Computed values

| crystal | symmetry | method | remark | net magnetic moment [μB per formula unit] |
|---|---|---|---|---|
| YMnF6 | Fm-3m, no. 225 | GGA-PBEsol | another spin order may be lower | 4.0 |
| NiTcO2(OH)2 | Fdd2 | r²SCAN | - | 0.00 |